formula, symmetry, case, theory, remark, result
Mo2Nb3Ti2, C2/m, -, r2SCAN, -, elastic stiffness constant C11 215 GPa; elastic stiffness constant C12 148 GPa; elastic stiffness constant C13 161 GPa; elastic stiffness constant C22 217 GPa; elastic stiffness constant C23 140 GPa; elastic stiffness constant C33 238 GPa
K4VP2S9, Pna21, -, r2SCAN+rVV10, -, energy above the convex hull 0.0 meV atom⁻¹; cohesive energy of the solid 3.79 eV atom⁻¹; density 2.25 g/cm^3
Ga3CoYGe, I4/mmm, "double counting: fixed, bands: r2scan, kelvin: 600", r2SCAN+DMFT at 600 K with a fixed double counting, -, magnetic-ion PDOS normalized to the total DOS at the poorer DMFT gap edge (0 when the gap is absent or determined by a wide band) 0.00 %
HgV4Cl8, C2/m, -, r2SCAN+U shifted to the HSE06 gap, -, n∞ 1.95; high-frequency dielectric constant ε∞ 3.81; refractive index at a wavelength of 589 nm 2.01; zero-frequency electronic birefringence Δn(0) 0.077; birefringence (λ = 589 nm) 0.099; Abbe number 22
Ca3TlI8, R-3m, -, r2SCAN+rVV10, -, unscreened Drude plasma frequency ħω_p 1.24 eV; lowest principal unscreened plasma frequency 0.93 eV; position of the lowest plasmon resonance 0.60 eV; onset of interband transitions 1.29 eV; width of the transparent window on the high-energy side of the plasmon 0.69 eV; percentage of solar radiation absorbed by an opaque slab 87 %
CuRbTeBr6, C2, -, r2SCAN+rVV10 shifted to the HSE06 gap, -, "RI at 589 nm (close to the ab-plane normal) 2.30; refractive index nb at 589 nm 2.74; n (λ = 589 nm, E at 4° to a) 2.75"
KAg2PSe4, I-42m, -, r2SCAN+rVV10, -, energy above the convex hull 2 meV atom⁻¹; cohesive energy of the solid 3.16 eV atom⁻¹; density 4.93 g/cm^3
CdNpO8Te2, C2/m, -, r2SCAN+rVV10 shifted to the HSE06 gap, -, "n (λ = 589 nm, E at 53° to a) 1.94; refractive index nb at 589 nm 2.04; n(589 nm) at 33° from c 2.13"
GaRu2Cr, Fm-3m, -, PBEsol+DMFT, -, largest paramagnetic-state d-shell local moment at long times 1.487 μB; largest instantaneous d-electron local moment 2.384 μB; mass enhancement m*/m 2.402
ScRbCs2F6, Fm-3m, -, r2SCAN, -, density 4.12 g/cm^3; cohesive energy of the solid 4.71 eV atom⁻¹
TiTmO3Cl, C2/m, -, r2SCAN, -, principal EFG component Vzz at the Ti site -2.91 ×10²¹ V/m²; ηQ(Ti) 0.85; unsigned quadrupole coupling constant (QCC) of Ti 17.4 MHz; position of the highest-frequency peak in the titanium NQR spectrum 3.43 MHz; principal EFG component Vzz at the Cl site 1.11 ×10²¹ V/m²; ηQ(Cl) 0.19
RaAlInTe4, I222, -1.2% uniaxial strain along [100], PBEsol, -, minimum optical phonon frequency ω_min at the Γ point (imaginary modes negative) 20.11 cm-1
Bi2BaO4, R-3m, -, optB88-vdW, -, elastic stiffness c44 -0.97 GPa
NiCs2BrCl6, I4/mmm, -, r2SCAN+U+rVV10, -, dNN(Ni–Cl) 2.22 Å; dNN(Br–Cl) 2.38 Å; dNN(Cs–Cl) 3.72 Å
Ca on top of Ge(110), -, -, r2SCAN, -, interfacial energy σ -2.34 J/m2
AlAuTa, I4mm, -, r2SCAN, -, ε′(633 nm) 2.9; ε″(633 nm) 26
GeS (germanium monosulfide), -, 2D slab, PBEsol, doubtful, ionization potential 6.5 eV
β-zinc diphosphide, P21/c, holes in the valence band, r2SCAN + SOC, "The undoped crystal's own electrons and holes change the coefficient by 10 μV/K or more up to 10¹⁸ per cm³ at 900 K, and the second set's often at heavier doping and lower temperature too. Those values hang on the gap, and on giving electrons and holes the same relaxation time. r2SCAN usually makes a gap too narrow. HSE06 gives these bands a gap of 1.45 eV", Seebeck coefficient S at T = 300 K and doping concentration 1e+18 cm⁻³ 502 uV/K; Seebeck coefficient S at T = 300 K and doping concentration 1e+19 cm⁻³ 306 uV/K; Seebeck coefficient S at T = 300 K and doping concentration 1e+20 cm⁻³ 124 uV/K; Seebeck coefficient S at T = 300 K and doping concentration 1e+21 cm⁻³ 34 uV/K
GaIn2SbTe6, Pm, -, rVV10, -, V/N 32 Å^3/atom
OsNa4N3, Cc, -, r2SCAN, -, me* 12.00 m0
MnBa8Ge, P4/nmm, "wavelength: 555, thickness: 10", r2SCAN, -, colour coordinate b* 12; C* 12; solar-weighted absorptance of a planar surface 50 %; daylight transmittance at a film thickness of 10 nm 49 %; width of the hyperbolic energy window 0.00 eV; reflectance difference between polarizations at 555 nm 4 points
RbCN3O6, P21/c, -, r2SCAN, -, principal EFG component Vzz at the Rb site 1.92 ×10²¹ V/m²; ηQ(Rb) 0.67; unsigned quadrupole coupling constant (QCC) of Rb 6.19 MHz; position of the highest-frequency peak in the rubidium NQR spectrum 3.32 MHz; principal EFG component Vzz at the C site -5.88 ×10²¹ V/m²; ηQ(C) 0.06
UTlS3, Pm-3m, -, r2SCAN+rVV10, -, energy above the convex hull 56 meV atom⁻¹; cohesive energy of the solid 4.71 eV atom⁻¹; density 6.49 g/cm^3
TiNb5Ru10B4, P4/m, -, r2SCAN, -, B 2p orbital occupancy per atom 2.4; centroid of the occupied B 2p PDOS (EF = 0) -4.60 eV